r2SCAN gives LiAcP4O12 (space group C2/c) an energy above the convex hull of 0.0 meV atom⁻¹, an energy of cohesion of 5.62 eV/atom, a density ρ of 3.74 g/cc and a formation energy per atom including spin-orbit coupling of -2.688 eV/atom.
r²SCAN+rVV10 gives glassy Zn–Ge–W–In–O (16.1 at.% Zn, 11 at.% Ge, 7.3 at.% W, 2.2 at.% In and 63.4 at.% O) (remark: a learned potential made the glass; this method failed its lab check; its conductivities tend to be low) a κ_AF at 300 K of 0.579 W m⁻¹ K⁻¹ and a thermal diffusivity D at T = 300 K of 0.254 mm²/s.
r2SCAN predicts that CoIrPd (space group Pmmn) has a mean atoms-in-molecules (AIM) charge on Co of 0.48 e, a mean atoms-in-molecules (AIM) charge on Ir of -0.26 e and a mean atoms-in-molecules (AIM) charge on Pd of -0.22 e.
r2SCAN gives Mg5GaSn4 (space group P4/mmm) a principal component of the electric field gradient at the gallium site of -2.75 ×10²¹ V/m², a (V_xx − V_yy)/V_zz at the Ga site of 0.00, a Ga NQCC (absolute value) of 11.4 MHz and a maximum gallium nuclear quadrupole resonance (NQR) frequency of 5.70 MHz.
r2SCAN predicts that La5Ru2In (space group I4/mcm) has an absorptive part of the interband relative permittivity at 0.5 eV of 67, an absorptive part of the interband relative permittivity at 0.75 eV of 54, an absorptive part of the interband relative permittivity at 1 eV of 43, an absorptive part of the interband relative permittivity at 1.25 eV of 39, an absorptive part of the interband relative permittivity at 1.5 eV of 32 and an absorptive part of the interband relative permittivity at 2 eV of 25.
r²SCAN+rVV10 predicts that Mg2HgTe3(132) surface (space group Imm2) has an E_surf of 0.39 J/m².
r2SCAN predicts that CaMg14Ti (space group P-6m2) has a shear modulus μ of 15.6 GPa, a Young's modulus (Y) of 41.2 GPa, a Poisson's ratio σ of 0.32, a density ρ of 1.91 g/cc, a bulk modulus of 38.7 GPa and an A^U of 2.1.
r²SCAN+rVV10 predicts that NaAgSr2Cl6 (space group R3) has a VB1–VB2 splitting of 0.00 eV.